[HSE06+SOC] wurtz-kesterite Li2ZnSnSe4, p-type transport: S (900 K, doping 1e+18 cm⁻³) = 678 μV/K, S (900 K, doping 1e+19 cm⁻³) = 481 μV/K, S (900 K, doping 1e+20 cm⁻³) = 287 μV/K, S (900 K, doping 1e+21 cm⁻³) = 112 μV/K
[r2SCAN+SOC] LaAgOS in P4/nmm, holes: S (600 K, doping 1e+18 cm⁻³) = 653 μV/K, S (600 K, doping 1e+19 cm⁻³) = 456 μV/K, S (600 K, doping 1e+20 cm⁻³) = 262 μV/K, S (600 K, doping 1e+21 cm⁻³) = 101 μV/K
[r2SCAN meta-GGA] YRu4Sn6 in I-42m: ωp (E ∥ a) = 1.5 eV, plasma frequency ωp along c = 1.6 eV
[r2SCAN with HSE06 band edges] Ca2AgBiS4 in Fmm2, La on Ca's site, in the growth that favours it most: defect formation energy of the +1 charge state for EF at the valence band edge = -0.17 eV, defect formation energy of the 0 charge state for EF at the valence band edge = 1.13 eV, defect formation energy of the -1 charge state for EF at the valence band edge = 3.07 eV
[r2SCAN meta-GGA] CoGeTe in Pbca: me* (DOS) = 0.98 m_e, Nc at 300 K = 2.4e+19 per cm³, energy separation between the two lowest conduction bands = 0.02 eV, hole effective mass mh* = 0.69 m_e, DOS effective mass m*_DOS (holes) = 1.5 m_e, effective density of states in the valence band at 300 K = 4.4e+19 per cm³
[r2SCAN meta-GGA] Na2Co3Fe3Se6 in P3: calculated electronic band gap = 0.1 eV
[r2SCAN+rVV10] K2ReBrCl6 in P1: E_above_hull = 128 meV/atom, cohesion energy = 3.26 eV per atom, volumetric mass density = 2.86 g/cm^3, E_form (SOC) = -1.339 eV per atom
[r2SCAN meta-GGA] Y4NiRh3 in Pmmm: wavelength of the dip in R(λ) = 490 nm, R at the reflectance dip = 36 %
[r2SCAN+rVV10] Ni3SnTe4 in P-3m1: volume = 21 Å³ per atom
[r2SCAN0] Cu2HgSnS3Se in Cm: calculated minimum direct energy gap = 1.405 eV
[r2SCAN meta-GGA] BaIn2Sn3 in P6/mmm: unscreened free-electron (Drude) plasma energy = 6.92 eV, minimum unscreened ħω_p over polarizations = 5.71 eV, lowest plasmon energy ħω_pl = 10.94 eV, plasmonic figure of merit −ε′/ε″ at 633 nm = 1.1, solar energy absorption of an opaque layer = 21 %, T_vis of a 10 nm film = 22 %
[r2SCAN meta-GGA] Ca3TeO6 in R3: calculated electronic band gap = 4.2 eV
[r2SCAN+U+rVV10 and HSE06] Ge2WF8 in P-1: strongest infrared line wavenumber = 458 cm-1, IR intensity of the most intense mode = 807 km/mol, total integrated IR intensity = 3902 km/mol, frequency of the highest polar LO mode = 644 cm-1
[r2SCAN meta-GGA] BaAg2InGa in Imm2: formation energy per atom = -0.4 eV per atom
[EAM (force field)] Fe2Pt3Ni(101) in P4/mmm, 10.4-Å-thick slab: surface formation energy = 2.7 J m-2
[GGA-PBEsol] Mn4Co8Sn3Si in R-3m: total magnetic moment per atom = 1.3 μB/atom